Compound	Method	Fröhlich α (electrons)	Polaron binding energy E_pol (electron) [meV]	Electron-polaron mass m_pol [m0]	Frohlich coupling strength for holes	Binding energy E_pol of a hole polaron [meV]	Average ħω_LO [meV]
wurtz-kesterite CZSiS	r²SCAN	0.307	13	0.25	0.731	32	42